| formula | space group | theory | result |
|---|---|---|---|
| Co2PtNi2 | C2/m, #12 | PBEsol+DMFT | electronic heat capacity coefficient γ 77.10 mJ/(mol K²) |
| La3O4Te | P4/mmm | DFT (r2SCAN) | energy above hull 102 meV/atom; cohesive energy 6.43 eV/atom; states at Fermi level 0.33 per eV per atom; unenhanced Sommerfeld coefficient 6.16 mJ/(mol K²); density 5.97 g/cm³; formation energy with spin-orbit coupling -3.257 eV/atom |